First-principles data

[PBE+D3] monoclinic LaVO4: ΔHf = -3.04 eV per atom
[r2SCAN+rVV10] SnSTe (Te content 50%) (space group Pnma), random solid solution: ΔHf = -0.37 eV per atom